* Cm$_{2}$RuH$_{6}$ [Fm-3m]: DFT (r2SCAN) formation energy with spin-orbit coupling -0.504 eV/atom, states at Fermi level with spin-orbit coupling 0.34 per eV per atom